SrAl4 (No. 139) by r²SCAN → cell volume (10 atoms) 222.4 Å³
In2SeS (No. 6) by r²SCAN+D3(BJ) → cell volume 450.1 Å³, number of atoms in the cell 16